Calculations on Sc2(CN2)3 [R-3c] with r2SCAN+SOC yield a valence spin splitting of 0.00 meV, a valence spin splitting coefficient α of 0.00 eV Å, a conduction spin splitting of 0.00 meV and a conduction spin splitting coefficient α of 0.00 eV Å.

With the Boltzmann equation for a metal (r2SCAN, scaled by Ziman's formula, with PBEsol's spin-orbit correction), we obtain for Lu₂Cu₂In [P4/mbm, #127] a phonon-limited resistivity at 77 K by Ziman's formula in r2SCAN, with any correction for spin-orbit coupling of 6.41 μΩ cm.

Calculations on CaPdCuGa [R3m, #160] with r2SCAN meta-GGA yield a resistivity times mean free path along worst axis of 23.7 ×10⁻¹⁶ Ω m².

Calculations on NiLi₂Mn₂O₆ [R3, #146] with HSE06 hybrid DFT yield a magnetic moment of 0.18 μB per atom.

With r2SCAN meta-GGA, we obtain for LaY₂Ni₄Al₂ [C2/m, #12] a colour CIELAB (L*) of 79, a colour CIELAB (a*) of 1, a colour CIELAB (b*) of 4 and a colour CIELAB (C*) of 4.

With r2SCAN+rVV10, we obtain for Tl2Mn2SbSe6 [C2/m] a states at Fermi level with spin-orbit coupling of 0.37 per eV per atom.

With r2SCAN meta-GGA, we obtain for FeTe2 [Pa-3] a largest atomic moment of 3.18 μB, a magnetisation of 0.00 T, a size of the spin polarisation at Fermi level of 0.00 % and a lead of parallel spins over the best other order of -66 meV per magnetic atom.

With r2SCAN meta-GGA, we obtain for TiP-type HfAs a states at the Fermi level per eV per atom of its element (Hf 5d) of 0.51, a states at the Fermi level per eV per atom of its element (As 4s) of 0.004 and a states at the Fermi level per eV per atom of its element (As 4p) of 0.043.

Calculations on Rb2SrNpO4 [P2/m] with r2SCAN shifted to the HSE06 gap yield a refractive index at long wavelengths of 1.84, an electronic permittivity of 3.39, a refractive index at 589 nm of 1.89, a birefringence at long wavelengths of 0.106, a birefringence at 589 nm of 0.139 and a Abbe number of 22.

Calculations on SrTa₂O₆ [P3̄1m, #162] with r2SCAN meta-GGA yield a lowest optical phonon at the zone centre (negative if imaginary) of 10.14 cm⁻¹, a mean lattice thermal conductivity at 300 K of 4.900 W/(m K), a lattice thermal conductivity across the c axis at 300 K of 5.782 W/(m K), a lattice thermal conductivity along the c axis at 300 K of 3.136 W/(m K) and a mean lattice thermal conductivity at 300 K with a single isotope of each element of 4.904 W/(m K).

Calculations on Zr₂CuAl₃ [Cm, #8] with r2SCAN meta-GGA yield a mean Bader charge (Zr) of 1.24 e, a mean Bader charge (Cu) of -1.85 e and a mean Bader charge (Al) of -0.21 e.

Calculations on the (010) surface of Ag2AuGaF6 [C2/m] (4.3 Å film) with HSE06 hybrid DFT yield a surface energy of 0.25 J/m².

Calculations on Sb₃S₄ [R3̄m, #166] with rVV10+SOC yield a calculated band gap of 0.00 eV.

Calculations on C₈H₇F₃O₆PbS [P1̄, #2] with r2SCAN+rVV10 shifted to the HSE06 gap yield a refractive index at long wavelengths of 1.81, an electronic permittivity of 3.26, a refractive index at 589 nm of 1.89, a birefringence at long wavelengths of 0.425, a birefringence at 589 nm of 0.542 and a Abbe number of 11.

Calculations on a vacancy on the copper sublattice (V(Cu)) in chalcopyrite CuAlS₂ [I4̄2d, #122] (in the growth that favours it most) with r2SCAN with HSE06 band edges yield a formation energy with Fermi level at valence band top (charge 0) of 0.73 eV and a formation energy with Fermi level at valence band top (charge -1) of 0.94 eV.

Calculations on Hf₃P [P4₂/n, #86] with r2SCAN meta-GGA yield a volume of 18.9 Å³ per atom.

Calculations on Sr₇W₄O₁₉ [C2/m, #12] with r2SCAN meta-GGA yield a distance to the next valence band of 0.00 eV.

Calculations on LaRu4P12 [Im-3] with r2SCAN meta-GGA yield an isotropic shear modulus of 110 GPa, an isotropic Young's modulus of 273 GPa, an isotropic Poisson's ratio of 0.237, an elastic constant C11 of 316 GPa, an elastic constant C12 of 102 GPa and an elastic constant C13 of 102 GPa.

With r2SCAN meta-GGA, we obtain for ordered Mg₀.₇₅Hg₀.₂₅S [P4̄3m, #215] (remark: signs depend on the cell's orientation) an electrons' part of the Pockels coefficient (r41) of -1.46 pm/V.

Calculations on Ru₂TiAl [P4/mmm, #123] with r2SCAN meta-GGA yield a shear modulus of 104 GPa, a Young's modulus of 270 GPa, a Poisson ratio of 0.30, a density of 8.30 g/cm³, a hydrostatic bulk modulus of 226 GPa and a universal anisotropy index of 0.27.

Calculations on Ba₂Ti₃O₈ [C2/m, #12] with r2SCAN meta-GGA yield an electron density of states mass of 4.8 m_e, an effective density of conduction states at 300 K of 2.6e+20 per cm³, a distance to the next conduction band of 0.14 eV, a hole mass of 2.3 m_e, a hole density of states mass of 4.4 m_e and an effective density of valence states at 300 K of 2.3e+20 per cm³.

With Boltzmann equation in PET-MAD, on a structure that the potential relaxed and DFT didn't, we obtain for AgIn₃As₂Te₂ [P4̄m2, #115] (temperature: 300) (remark: without scattering by electrons) a mean lattice thermal conductivity at 300 K by the Boltzmann equation in a learned potential of 2.62 W/(m K), a lattice thermal conductivity in its best direction at 300 K by the Boltzmann equation in a learned potential of 2.95 W/(m K), a lattice thermal conductivity in its worst direction at 300 K by the Boltzmann equation in a learned potential of 1.97 W/(m K), a ratio of the best direction's lattice thermal conductivity to the worst's at 300 K by the Boltzmann equation in a learned potential of 1.50, a mean lattice thermal conductivity with one isotope of each element at 300 K by the Boltzmann equation in a learned potential of 2.63 W/(m K) and a lattice thermal conductivity along a at 300 K by the Boltzmann equation in a learned potential of 2.95 W/(m K).

Calculations on a (110)-oriented β1-Ni₃Si surface (top layer NiSi, then 2 Ni and, on the other side, top layer 2 Ni, then NiSi) with r2SCAN meta-GGA yield a mean surface energy of 2.59 J/m² and a mean tensile surface stress averaged over directions of 1.8 N/m.

Calculations on RbTlAl2Br8 [R-3] with r2SCAN+rVV10 (remark: has imaginary modes; without LO-TO splitting) yield a highest zone-center phonon of 417 cm⁻¹.

Calculations on B2 CoGa [Pm-3m] (at 3 GPa) with PET-OMAD-S (machine-learned potential) yield a shear modulus (Hill average) of 65.76 GPa, a Young's modulus (Hill average) of 177.4 GPa, an elastic constant C11 of 231.2 GPa, an elastic constant C12 of 178.1 GPa, an elastic constant C44 of 118.7 GPa and a Poisson's ratio (Hill average) of 0.349.

Calculations on Y₆AlSe₃S₂ [C2/m, #12] with r2SCAN meta-GGA yield a volume of 23.6 Å³ per atom.

With DFT (PBEsol), we obtain for Ba₂BiNbO₆ [C2/m, #12] (+1.6% uniaxial strain along [001]) (remark: without LO-TO splitting) a highest zone-center phonon of 731 cm⁻¹.

With DFT (PBEsol), we obtain for substitutional oxygen on the nitrogen site (O(N)) (site 2 of 2) in TaCrN [P31m, #157] (1 in 9) a substitution energy of -0.20 eV.

With r2SCAN meta-GGA, we obtain for Na₃AlS₃ [P2₁/c, #14] an electron effective mass of 0.33 electron masses.

Calculations on HfNbMn₄ [P3̄m1, #164] with r2SCAN meta-GGA yield a formation energy of -0.12 eV per atom.

Calculations on TiAgAl5 [Cm] with v2-sregTM yield a calculated band gap of 0.00 eV.

Calculations on a (112̄0)-oriented Cs₃B₆H₁₂Se₄Br surface [P6₃mc, #186] (top layer Cs, then 2 H and B₂H₂Se, from the bulk band edges) with HSE06 hybrid DFT yield a surface electron affinity of -0.18 eV.